compound  symmetry  system  method  remark  formation energy [eV]
Hf<sub>2</sub>Nb<sub>4</sub>CN<sub>5</sub>  P3m1, trigonal  neutral niobium-site vacancy (site 4 of 4), 48-atom cell, from the pure elements  optB88-vdW  doubtful: it includes the strain energy of another functional's geometry  2.63
ordered Sn<sub>0.2</sub>Ge<sub>0.8</sub>S<sub>0.2</sub>Se<sub>0.8</sub>  Cm, monoclinic  neutral selenium-site vacancy (site 4 of 4), 30-atom cell, from the pure elements  LDA  doubtful: it includes the strain energy of another functional's geometry  2.49
WPt4Cu3  C2/m  neutral Pt vacancy, 32-atom cell, from the pure elements  r2SCAN+SOC  doubtful: it includes the strain energy of another functional's geometry  2.24
Ta<sub>5</sub>TiC<sub>5</sub>Si  Cm, monoclinic  neutral interstitial carbon, 36-atom cell, from the pure elements  PET-MAD-S 1.6 (machine-learned potential)  -  1.36
Ga8N7P  Cm  neutral Ga vacancy (site 5 of 6), 32-atom cell, from the pure elements  PBEsol  -  6.21
ordered In<sub>0.25</sub>Ga<sub>0.75</sub>N  I-42m, tetragonal  neutral nitrogen-site vacancy, 32-atom cell, from the pure elements  BLYP  doubtful: it includes the strain energy of another functional's geometry  2.58
intermetallic Nb<sub>6</sub>VPt  I4/mmm, tetragonal  neutral niobium-on-platinum antisite, 32-atom cell, from the pure elements  PBEsol  -  1.06
intermetallic Hf<sub>6</sub>Pd<sub>7</sub>Ga<sub>16</sub>  Fm-3m, cubic  neutral palladium-site vacancy, site 4a at 0 0 0, Pd-rich  r2SCAN  -  1.16
Pt2AuCu9  P4/mmm  neutral Pt vacancy, 48-atom cell, from the pure elements  PBEsol  -  2.11
intermetallic RhCu<sub>2</sub>Zn<sub>5</sub>  C2/m, monoclinic  neutral zinc-on-rhodium antisite, 32-atom cell, from the pure elements  r2SCAN+D3(BJ)-ATM  -  1.68
Zr<sub>8</sub>In<sub>2</sub>C<sub>3</sub>N<sub>3</sub>  P-3m1, trigonal  neutral carbon-site vacancy (site 2 of 2), 48-atom cell, from the pure elements  r2SCAN  -  2.87
Sr5Tl3  Fmmm  neutral H interstitial, 32-atom cell, Sr-rich  PET-OMat-S (machine-learned potential)  -  -0.73
Zr4Bi3  I-43d  neutral Zr vacancy, 28-atom cell, Zr-rich  PET-OMAD-S (machine-learned potential)  -  0.78
intermetallic Pt<sub>2</sub>PdCu<sub>3</sub>  P4/mmm, tetragonal  neutral palladium-on-copper antisite (next to 4 Cu and 8 Pt), 54-atom cell, from the pure elements  HSE06  doubtful: it includes the strain energy of another functional's geometry  0.43
TiMo8  I4/mmm  neutral H interstitial, 27-atom cell, Ti-rich  r2SCAN  -  0.02
intermetallic IrPt<sub>2</sub>Al<sub>3</sub>  I4/mmm, tetragonal  neutral aluminum-site vacancy (next to 4 Al, 4 Ir and 4 Pt), 24-atom cell, from the pure elements  PBEsol  -  2.00
ordered Ta<sub>0.2</sub>Nb<sub>0.8</sub>C  R-3m, rhombohedral  neutral niobium-site vacancy (site 1 of 2), 40-atom cell, from the pure elements  BEEF-vdW  doubtful: it includes the strain energy of another functional's geometry  4.37
lanthanum aluminum titanium sulfide La<sub>3</sub>AlTiS<sub>7</sub>  P6<sub>3</sub>, hexagonal  neutral sulfur-site vacancy, site 6c at 0.1 0.58 0.28, S-rich  r2SCAN  -  4.01
intermetallic TaW<sub>4</sub>  I4/m, tetragonal  neutral tantalum-site vacancy, 25-atom cell, Ta-rich  PBEsol  -  4.82
intermetallic IrRh<sub>2</sub>Ni<sub>5</sub>  I4/mmm, tetragonal  neutral iridium-site vacancy, 32-atom cell, from the pure elements  r2SCAN  -  1.37
iridium indium oxide IrIn<sub>8</sub>O<sub>8</sub>  I4/mmm, tetragonal  neutral iridium-on-indium antisite (site 1 of 2), 34-atom cell, from the pure elements  r2SCAN  doubtful  4.47
yttrium silver silicide YAgSi  P-62m, hexagonal  neutral yttrium-site vacancy, Y-rich  r2SCAN  -  4.09
indium gallium aluminum arsenide In<sub>3</sub>GaAl<sub>3</sub>As<sub>7</sub>  Imm2, orthorhombic  neutral arsenic-site vacancy (site 6 of 7), 28-atom cell, from the pure elements  r2SCAN  doubtful: it includes the strain energy of another functional's geometry  3.25
intermetallic Mg<sub>3</sub>ZrPt<sub>2</sub>  Pmc2<sub>1</sub>, orthorhombic  neutral magnesium-site vacancy (next to 6 Mg, 4 Pt and 2 Zr), 24-atom cell, from the pure elements  MACE-MPA-0 (machine-learned potential)  -  1.35